r²SCAN+rVV10 predicts that ordered VTe$_{0.5}$Se$_{1.5}$ in P-6m2, No. 187 has a μ$_{0M}$ of 0.001 T and a spin polarization ratio at the Fermi level of -73 %.